First-principles data

- Ca3Ag3Al8 [Immm]: DFT-r2SCAN volume of the unit cell (Z = 2) 564.5 Å³
- CuBaH3 [Pm-3m]: vdW-DF-cx cell volume (Z = 1) 58.94 Å³
- CsCl-type RuGa: DFT (LDA) unit-cell volume (Z = 1) 26.16 Å³
- La5NiPb3 [P63/mcm]: DFT-PBE volume of the unit cell (18 atoms) 581.8 Å³
- yttrium carbonate [Amm2]: DFT-r2SCAN unit cell volume 368.2 Å³, number of formula units Z 2
- CrCdInF6 [P312]: DFT-HSE06 unit cell volume (9 atoms) 161.3 Å³
- W2Ru5BeB2 [P4/mbm]: DFT-r2SCAN cell volume (20 atoms) 236.4 Å³
- monoclinic B2S3 [P21/c]: DFT-PBEsol cell volume 826.4 Å³, number of formula units Z 8
- RuIr3 [Pm-3m]: WC unit-cell volume (Z = 1) 55.91 Å³, volume per atom 13.98 Å³
- marcasite-type ruthenium ditelluride: PET-MAD-S 1.6 (machine-learned potential) conventional cell volume (Z = 2) 138.5 Å³, volume per atom 23.08 Å³
- KCu3S3 [P4/nmm]: DFT-r2SCAN cell volume (Z = 2) 262.8 Å³
- MgCdZnTe3 [C2]: AM05 conventional cell volume 392.1 Å³, number of formula units Z 2
- NaMgAs [P4/nmm]: DFT-PBEsol cell volume 136.3 Å³, number of atoms in the cell 6
- Ba2PdH4 [I4/mmm]: SCAN unit cell volume (Z = 2) 247.0 Å³
- MnMgC2O6 [R-3]: DFT-PBE unit cell volume (hexagonal axes, 30 atoms) 302.3 Å³
- C4Si [R-3m]: GFN1-xTB (tight binding) unit cell volume (hexagonal axes, 30 atoms) 230.4 Å³, volume per atom 7.681 Å³
- In3Ga3Al2As8 [R3m]: PET-OMAD-S (machine-learned potential) unit cell volume (hexagonal axes) 1191 Å³, number of formula units Z 3
- PbGe [P3m1]: r²SCAN+rVV10 volume of the unit cell (6 atoms) 163.1 Å³
- TiMoInC [P63mc]: SevenNet-0 (machine-learned potential) unit cell volume 120.4 Å³, number of formula units Z 2
- ZrSiC2 [P63mc]: PET-OMat-S (machine-learned potential) unit-cell volume (Z = 2) 108.8 Å³, volume per atom 13.60 Å³
- Cu2ScGaO4 [P-3m1]: PBE+U unit-cell volume 98.48 Å³, number of formula units Z 1, volume per atom 12.31 Å³
- HfSnPt2S8 [C2/m]: PET-OMAD-S+D3(BJ) (machine-learned potential) volume of the conventional unit cell 471.0 Å³, number of atoms in the cell 24
- InGaS3 [Cc]: DFT (LDA) volume of the unit cell (Z = 4) 448.4 Å³, volume per atom 22.42 Å³
- V9TiRe2 [Cmmm]: PET-OMat-S (machine-learned potential) cell volume 331.9 Å³, number of atoms in the cell 24
- Fe2B3 [Cmcm]: DFT-PBEsol cell volume 147.9 Å³, number of atoms in the cell 20, volume per atom 7.393 Å³
- Ca2PtPd [Fm-3m]: OFR2 volume of the unit cell 329.3 Å³, number of atoms in the cell 16
- HfTi5Sn4 [P4/m]: mBEEF unit cell volume (10 atoms) 195.1 Å³, volume per atom 19.51 Å³
- La2Au4Zn2GaSn [C222]: MACE-MPA-0 (machine-learned potential) volume of the unit cell 444.7 Å³, number of formula units Z 2
- LiIn [Fd-3m]: DFT-PBEsol volume of the unit cell (16 atoms) 309.4 Å³, volume per atom 19.34 Å³
- Ti7Co [Im-3m]: PET-OMat-S (machine-learned potential) cell volume V 255.8 Å³, number of atoms in the cell 16
- Mo3Co4Si5 [Pmm2]: DFT-r2SCAN unit-cell volume 143.2 Å³, number of formula units Z 1
- AlV3O6 [C2]: r²SCAN+U volume of the unit cell (80 atoms) 850.4 Å³